Calculated properties

ordered Mg<sub>0.8</sub>Cd<sub>0.2</sub>S [I-4m2], Cd<sub>Mg</sub> defect, atomic position 4e: 0, 0, 0.2; r2SCAN with HSE06 band edges; donor level (+/0) above E<sub>v</sub>: 0.03 eV; donor level (+/0) below E<sub>c</sub>: 3.71 eV
Ta<sub>2</sub>H<sub>3</sub> (tantalum hydride) [R-3c], (10-11) surface; DFT (r2SCAN); workfunction: 4.23 eV